First-principles data

[hybrid DFT (HSE06)] orthorhombic Pd2Pt6In (Imm2, No. 44), +0.75% equibiaxial strain in (100): volume = 15.5 Å³/atom
[r2SCAN+U] monoclinic Bi6CoO8(SO4)2 (C2, No. 5): shear modulus = 27.2 GPa, Young's modulus = 69.5 GPa, Poisson ratio = 0.28, density = 7.48 g/cm³, hydrostatic bulk modulus = 50.3 GPa, universal anisotropy index = 0.50
[DFT (r2SCAN)] rhombohedral NaHoS2 (R-3m, No. 166), T = 600 K: lattice thermal conductivity within one 100 nm grain (a) = 2.1 W/(m K), lattice thermal conductivity within one 100 nm grain (b) = 2.1 W/(m K), lattice thermal conductivity within one 100 nm grain (c) = 0.68 W/(m K)
[hybrid DFT (HSE06)] tetragonal La2Pt3Zn4In (P-4m2, No. 115), neutral La self-interstitial, 30-atom host supercell, chemical potentials taken from the elemental phases (remark: doubtful: it includes the strain energy of another functional's geometry): formation energy = 3.34 eV
[r2SCAN0] 3R-LaCuO2, under biaxial strain of +3% in the (11-20) plane, other dimensions fixed: calculated band gap = 4.81 eV
[r2SCAN+rVV10] orthorhombic Ca3In2As4 (Pnnm, No. 58), T = 600 K: lattice thermal conductivity = 1.0 W/(m K), isotopically pure lattice thermal conductivity = 1.0 W/(m K), lattice thermal conductivity in 100 nm grains = 0.89 W/(m K), lattice thermal diffusivity = 0.65 mm²/s, isochoric heat capacity = 1.61 MJ/(m³ K), heat capacity weighted anharmonic linewidth percent of frequency = 4.9
[DFT (r2SCAN)] tetragonal ordered InP0.25As0.75 (P-4m2, No. 115) (remark: without LO-TO splitting): highest zone-center phonon frequency = 305 cm-1
[r2SCAN with HSE06 band edges] tetragonal ZnGa2SiAs4 (I-42m, No. 121), Zn-on-Ga antisite defect: transition level above valence band (0/-1) = 0.02 eV, transition level below conduction band (0/-1) = 1.66 eV